Calculated properties

1. RuPt (P4/nmm): HSE06 hybrid DFT calculated band gap 0.0 eV
2. Ca2AuGa7 (P-4m2, tetragonal): r2SCAN meta-GGA calculated band gap 0.0 eV
3. Li2Ni3Ge2 (R-3m, rhombohedral): HSE06 hybrid DFT calculated band gap 0.0 eV
4. MoPd4Pt3 (Pmmn): r2SCAN meta-GGA calculated band gap 0.0 eV
5. CuHF3 (P21/c): HSE06 hybrid DFT calculated band gap 5.1 eV
6. ZrVGe2 (Pnnm, orthorhombic): r2SCAN meta-GGA calculated band gap 0.0 eV
7. PbFI, sheet: r2SCAN-L calculated band gap 2.6 eV
8. BaPtRuO6 (P312): HSE06 hybrid DFT calculated band gap 0.0 eV